According to PBEsol, A15 Mo3Ge has a unit cell volume of 118.1 Å³ and a number of formula units Z of 2.
According to SCAN, AlGaBAs3 (space group Cm) has a unit cell volume of 233.6 Å³ and a number of atoms in the cell of 12.
According to r2SCAN, LiBa2NpO6 (space group Fm-3m) has a unit cell volume of 586.4 Å³ and a number of formula units Z of 4.
According to r2SCAN, Ac2AsSe (space group Fd-3m) has a unit cell volume of 2083 Å³ and a number of formula units Z of 16.